Crystal; Space group; System; Method; Sommerfeld parameter γ [mJ/(mol K²)]
CoIrNiPtCu6; P1, no. 1; 2 + 2 superlattice; PBEsol+DMFT; 44.82
Ca2RuGa3; R-3m, no. 166; -; PBEsol+DMFT; 8.814
Zr2RuVN4; P3m1, no. 156; on the lattice of Zr2NbVN4; PBEsol+DMFT; 19.040
Zr2Sc4FeAs2; Amm2, no. 38; -; PBEsol+DMFT; 34.362
VSiSb; P4/nmm, no. 129; -; PBEsol+DMFT; 2.349
Nb2Pb; I4/mmm; -; PBEsol+DMFT; 3.510
Ta2MnFe; Fm-3m, no. 225; (110) facet, 4.3 Å film; PBEsol+DMFT; 21.380
HfZrCo2Pd2Zn2; P-4m2; -; PBEsol+DMFT; 14.896
Zr2Ti2Fe2As3; Amm2; -; PBEsol+DMFT; 29.124
VPt8; -; (110)-oriented film, about 12 Å thick, with Pd for the outermost Pt; PBEsol+DMFT; 24.336
NiAu2Sn4; R-3m, no. 166; -; PBEsol+DMFT; 8.057
FePSe; Pmn21, no. 31; -; PBEsol+DMFT; 24.192
CoV2Si2; P4/mbm, no. 127; -; PBEsol+DMFT; 31.065
IrCo; P-6m2, no. 187; (11-20) facet, 7.9 Å film; PBEsol+DMFT; 36.02
MgNi2As2; Fmmm; -; PBEsol+DMFT; 5.710
Nd2CuO4; I4/mmm, no. 139; at 6 GPa; PBEsol+DMFT; 2.975